Calculated properties

At the PET-OMat-S (machine-learned potential) level, Mg<sub>3</sub>La<sub>3</sub>RuPd<sub>2</sub> (P-62m) shows a bulk elastic modulus of 60 GPa.
According to PET-OMat-S (machine-learned potential), Ni<sub>4</sub>PtAl<sub>5</sub> (P4/mmm) has a bulk elastic modulus of 163 GPa.